Q: What does DFT-PBEsol give for CaAg2Si2 (No. 139)?
A: The mean density of states in a window of roughly ±0.2 eV centred on E_F is 0.271 states/eV per atom, the unscreened plasma energy averaged over polarisation directions is 5.525 eV, the intraband plasma energy for polarisation parallel to the basal plane is 5.150 eV, the bare c-axis plasma frequency ω_p,c is 6.207 eV, the ⟨ρλ⟩ (orientational average) is 14.62 10⁻¹⁶ Ω m² and the in-plane ρ_0 × λ (⊥ c) is 16.81 10⁻¹⁶ Ω m².

Q: What does DFT-r2SCAN give for Y2ZrAg (P4/mmm)?
A: The incompressibility is 64 GPa.

Q: What does r²SCAN with HSE06 band edges give for Ga vacancy in TaPtGa (F-43m) (remark: further charges may be stable)?
A: The N_unpaired (q = +1) is 0.00, the N_unpaired (q = 0) is 1, the N_unpaired (q = -1) is 2, the N_unpaired (q = -2) is 1 and the N_unpaired (q = -3) is 0.00.

Task: estimate the DFT-HSE06 result for a N atom occupying a Se lattice site in ordered ZnSe0.5S0.5 (No. 156).
Answer: E(0/-1) - E_VBM 0.13 eV and E_CBM - E(0/-1) 2.53 eV

Q: What does DFT-r2SCAN give for a Mo3Si contact to CdSe(10-10)?
A: The areal energy density of the interface is 1.60 J/m2.

Q: What does r²SCAN + SOC give for electrons in Cs2HgF4 (I4/mmm)?
A: The (S²σ/τ)_max at room temperature is 3.3 ×10¹⁰ W/(m K² s), the (S²σ/τ)_max at T = 600 K is 9.3 ×10¹⁰ W/(m K² s) and the (S²σ/τ)_max at T = 900 K is 17 ×10¹⁰ W/(m K² s).

Task: estimate the DFT-r2SCAN result for Ta2VRu3 (No. 51).
Answer: volume per atom 15.0 Å³/atom

Task: estimate the DFT-r2SCAN result for Nb5Ru4Si4 (No. 87).
Answer: absorption cross section per unit volume of a small sphere in water from 400 to 700 nm 11 μm²/μm³ and absorption cross section per unit volume of a small sphere in water from 700 to 1350 nm 3.7 μm²/μm³

Task: estimate the DFT-r2SCAN result for Na2TlHgF8 (P-1).
Answer: energy above the convex hull 21 meV per atom, cohesive energy E_c 3.10 eV/atom, density 6.20 g/cm^3 and SOC-corrected formation energy -2.114 eV/atom

Task: estimate the DFT-HSE06 result for Cs2TlCrI6 (No. 225).
Answer: largest unsigned sphere-projected magnetic moment among chromium sites 3.26 μ_B

Task: estimate the r²SCAN+rVV10 result for K9Hg5TlTe5 (No. 82).
Answer: incompressibility 20 GPa

Task: estimate the SOGGA result for neutral interstitial Mo in Fr2MoOCl5 (No. 107) (36-atom cell, from the pure elements) (remark: doubtful: it includes the strain energy of another functional's geometry).
Answer: E_form 3.67 eV

Task: estimate the r²SCAN, against HSE06's band edges result for interstitial Sc in ordered Sc0.125Ga0.875N (No. 8).
Answer: deepest defect energy level (above the VBM or below the CBM, whichever is closer) 0.87 eV

Q: What does r²SCAN, against HSE06's band edges give for a Pd atom occupying a Cu lattice site in Ag2CuPO4 (No. 1)?
A: The acceptor ionization energy is 1.04 eV and the deepest defect energy level (above the VBM or below the CBM, whichever is closer) is 0.58 eV.

Task: estimate the DFT-r2SCAN result for Mg8Pt2Ge (C2/m).
Answer: resistivity × MFP, worst axis 21.3 ×10⁻¹⁶ Ω m²

Q: What does DFT-r2SCAN give for ordered Cu3Ge0.5Si0.5 (No. 123)?
A: The stiffness coefficient c11 is 209 GPa, the stiffness coefficient c12 is 124 GPa, the stiffness coefficient c13 is 124 GPa, the stiffness coefficient c33 is 206 GPa, the stiffness coefficient c44 is 70.3 GPa and the stiffness coefficient c66 is 72.0 GPa.

Task: estimate the DFT-HSE06 result for BiAlO3 (Pcca) (temperature: 300).
Answer: lattice contribution to the thermal conductivity at room temperature, maximum over all directions (Boltzmann transport, HSE06) 6.09 W m-1 K-1, average lattice thermal conductivity without isotope scattering at room temperature from the Boltzmann transport equation using HSE06 4.39 W m-1 K-1, fractional four-phonon scattering rate Γ_4/Γ_tot of heat-carrying phonons at room temperature from the HSE06 Boltzmann transport equation (BTE) 11.2 %, κ-weighted median phonon MFP (HSE06, BTE, 300 K) 16.2 nm, lattice thermal conductivity κ_a at room temperature (Boltzmann transport, HSE06 hybrid functional) 6.09 W m-1 K-1 and BTE-calculated LTC along the b axis at room temperature using HSE06 4.35 W m-1 K-1

Task: estimate the DFT-HSE06 result for CuCrSe4 (P21/c).
Answer: calculated E_g 0.00 eV

Q: What does DFT-r2SCAN give for Sc3VNi12 (No. 123)?
A: The stiffness coefficient c11 is 258 GPa, the stiffness coefficient c12 is 136 GPa, the stiffness coefficient c13 is 136 GPa, the stiffness coefficient c33 is 258 GPa, the stiffness coefficient c44 is 110 GPa and the stiffness coefficient c66 is 113 GPa.

Task: estimate the r²SCAN+rVV10 result for Rb2TlAg2Br7 (No. 139).
Answer: density of states at the Fermi energy 0.18 per eV per atom

Task: estimate the DFT-r2SCAN result for Ti6IrIn (Pm-3).
Answer: V_zz at the Ti nucleus -4.51 ×10²¹ V/m², asymmetry parameter of the electric field gradient at Ti 0.66, abs(C_Q) for Ti 26.9 MHz, max. NQR freq. (Ti) 5.50 MHz, V_zz at the In nucleus 0.45 ×10²¹ V/m² and asymmetry parameter of the electric field gradient at In 0.00

Task: estimate the DFT-HSE06 result for TiZrV2N4 (P3m1).
Answer: calculated E_g 0.00 eV

Task: estimate the r²SCAN with HSE06 band edges result for a Zr atom occupying a Sc lattice site in orthorhombic perovskite ScAlO3 (remark: further charges may be stable).
Answer: zero-phonon line for hole capture in charge state 0 5.61 eV, Franck–Condon shift for hole capture at charge 0 0.80 eV, mean phonon energy ħω for hole capture at q = 0 78 meV, lower bound on the Huang–Rhys factor S for hole capture in charge state 0 10.3, crossing-point barrier for nonradiative multiphonon hole capture by the center in charge state 0 7.20 eV and peak photon energy emitted if hole capture by the 0 charge state is radiative 4.81 eV

Task: estimate the DFT-r2SCAN result for Pd2HfF8 (No. 12).
Answer: Pd 4d orbital occupancy per atom 8.3, occupied Pd 4d band center relative to the valence band maximum -1.43 eV, Hf 5d orbital occupancy per atom 1.4, occupied Hf 5d band center relative to the valence band maximum -4.65 eV, F 2p orbital occupancy per atom 5.6 and occupied F 2p band center relative to the valence band maximum -3.66 eV

Q: What does r²SCAN with HSE06 band edges give for a La atom occupying a Sr lattice site in Ba6SrZr(BO3)6 (No. 148) (remark: further charges may be stable)?
A: The zero-phonon line for hole capture in charge state 0 is 4.46 eV, the Franck–Condon shift for hole capture at charge 0 is 1.17 eV, the mean phonon energy ħω for hole capture at q = 0 is 80 meV, the lower bound on the Huang–Rhys factor S for hole capture in charge state 0 is 14.6, the crossing-point barrier for nonradiative multiphonon hole capture by the center in charge state 0 is 2.31 eV and the peak photon energy emitted if hole capture by the 0 charge state is radiative is 3.29 eV.

Q: What does DFT-r2SCAN give for MgV2O6 (No. 12) (remark: doubtful: a label or description may not fit the structure that was computed)?
A: The calculated E_g is 2.96 eV.

Q: What does r²SCAN+rVV10 give for B4P3N (No. 44)?
A: The average distance from P to its 3 nearest neighbors is 1.851 angstrom.

Q: What does PBEsol+DMFT give for Ti3CN2 (No. 71)?
A: The calculated E_g is 0.00 eV.

Q: What does r²SCAN+U give for YW4O12 (No. 69)?
A: The ω_p is 2.89 eV, the v_F,rms is 6.15 ×10⁵ m/s, the figure of merit ρ_0λ is 38.8 ×10⁻¹⁶ Ω m², the minimum plasma energy ħω_p is 2.20 eV, the maximum plasma frequency is 3.89 eV and the resistivity scaling figure of merit ρλ for the best axis is 22.9 ×10⁻¹⁶ Ω m².

Task: estimate the DFT-HSE06 result for KCdCl2Br (P4/mmm).
Answer: volume per atom 30.0 Å³/atom

Task: estimate the DFT-r2SCAN result for Na6WP4 (No. 186) (remark: signs depend on the cell's orientation).
Answer: piezoelectric constant e15 0.02 C/m2, piezoelectric constant e31 0.10 C/m2 and piezoelectric constant e33 -0.42 C/m2

Q: What does SCAN+rVV10 give for SrB2O3F2 (No. 157)?
A: The volume per atom is 9.7 Å³/atom.